DFT results

monoclinic Ag1 Cs2 P1 Se4 (space group #5)
functional: r2SCAN+rVV10
magnetic moment per atom: 0.00 μ_B/atom

Ir3Zn (space group R-3m)
functional: DFT-r2SCAN
magnetic moment per atom: 0.00 μ_B/atom

TiNbPd (space group Pnma)
functional: DFT-r2SCAN
magnetic moment per atom: 0.00 μ_B/atom

cubic Cu1 Re3 Ti4 (space group #229)
functional: DFT-r2SCAN
magnetic moment per atom: 0.00 μ_B/atom

orthorhombic C1 O5 Pb3 (space group #33)
functional: r2SCAN+rVV10
magnetic moment per atom: 0.00 μ_B/atom

Ru4SiP (space group P4mm)
functional: DFT-r2SCAN
remark: the magnetic order is undecided
magnetic moment per atom: 0.00 μ_B/atom

monoclinic Co1 Mn2 O4 (space group #8)
functional: r2SCAN+rVV10
magnetic moment per atom: 0.43 μ_B/atom
experimental value: Co1 Mn2 O4 (spinel): saturation moment per atom = 0.014 μB (4 K)

rhombohedral Ba1 C1 N2 (space group #166)
functional: DFT-PBEsol
magnetic moment per atom: 0.00 μ_B/atom